First-principles data

We ran r²SCAN with HSE06 band edges on zirconium replacing lutetium in lutetium tantalate (I41/a) and found that its ZPL energy for hole capture by the 0 charge state is 4.94 eV, its Franck–Condon shift for hole capture at charge 0 is 0.93 eV, its average phonon energy for hole capture in charge state 0 is 78 meV, its Huang–Rhys factor S (lower bound, hole capture, q = 0) is 11.9, its classical NMP hole-capture barrier (initial charge state 0) is 4.35 eV and its emission peak energy for radiative hole capture in charge state 0 is 4.01 eV.
We ran HSE06 on bromine replacing sulfur in 2H-molybdenum disulfide and found that its ZPL energy for hole capture by the 0 charge state is 0.91 eV, its Franck–Condon shift for hole capture at charge 0 is 0.20 eV, its average phonon energy for hole capture in charge state 0 is 28 meV, its Huang–Rhys factor S (lower bound, hole capture, q = 0) is 7.3, its classical NMP hole-capture barrier (initial charge state 0) is 0.63 eV and its emission peak energy for radiative hole capture in charge state 0 is 0.71 eV.
When bismuth replacing indium in cubic indium oxide (site 24d at 0.28 0 0.25) is calculated with HSE06 (remark: further charges may be stable), the ZPL energy for hole capture by the +1 charge state is 1.52 eV, the Franck–Condon shift for hole capture at charge +1 is 0.93 eV, the average phonon energy for hole capture in charge state +1 is 62 meV, the Huang–Rhys factor S (lower bound, hole capture, q = +1) is 14.9 and the classical NMP hole-capture barrier (initial charge state +1) is 0.10 eV.
We ran r²SCAN+rVV10 with HSE06 band edges on chlorine replacing sulfur in LaPS4 (I41/acd) (site 32g at 0.1 0.11 0.0) and found that its ZPL energy for hole capture by the 0 charge state is 1.95 eV, its Franck–Condon shift for hole capture at charge 0 is 1.17 eV, its average phonon energy for hole capture in charge state 0 is 22 meV, its Huang–Rhys factor S (lower bound, hole capture, q = 0) is 53.6, its classical NMP hole-capture barrier (initial charge state 0) is 0.13 eV and its emission peak energy for radiative hole capture in charge state 0 is 0.78 eV.